Li2MgPuO4 (I-4m2, No. 119) / r2SCAN+U / electric field gradient (EFG) Vzz at magnesium nuclei -1.18 ×10²¹ V/m² / magnesium electric field gradient (EFG) asymmetry parameter 0.08 / magnitude of the Mg quadrupole coupling constant 5.69 MHz / highest nuclear quadrupole resonance frequency of magnesium 1.70 MHz
CuAuTe4 (P2/c) / r2SCAN+rVV10 / electric field gradient (EFG) Vzz at copper nuclei -1.08 ×10²¹ V/m² / copper electric field gradient (EFG) asymmetry parameter 0.73 / magnitude of the Cu quadrupole coupling constant 5.76 MHz / highest nuclear quadrupole resonance frequency of copper 3.12 MHz
Sr2Pd3 (Cmce, No. 64) / r²SCAN / electric field gradient (EFG) Vzz at strontium nuclei -3.33 ×10²¹ V/m² / strontium electric field gradient (EFG) asymmetry parameter 0.59 / magnitude of the Sr quadrupole coupling constant 24.5 MHz / highest nuclear quadrupole resonance frequency of strontium 3.97 MHz
CaAuGa2Al (Imm2, No. 44) / r²SCAN / electric field gradient (EFG) Vzz at calcium nuclei 1.88 ×10²¹ V/m² / calcium electric field gradient (EFG) asymmetry parameter 0.07 / magnitude of the Ca quadrupole coupling constant 1.85 MHz / highest nuclear quadrupole resonance frequency of calcium 0.397 MHz / electric field gradient (EFG) Vzz at aluminum nuclei -1.61 ×10²¹ V/m² / aluminum electric field gradient (EFG) asymmetry parameter 0.16